DFT results

compound	space group	system	theory	zero-frequency electronic refractive index n(0) within DMFT
Cu3Ni2VO6	C2/m	double counting: following, bands: r2scan, kelvin: 600, wavelength: 633	r²SCAN+DMFT at 600 K with no U on the anions, paramagnetic, at long wavelengths	2.78
ZnCrRhO4	P4122	double counting: following, bands: r2scan, kelvin: 600, wavelength: 633	r²SCAN+DMFT at 600 K with no U on the anions, paramagnetic, at long wavelengths	2.40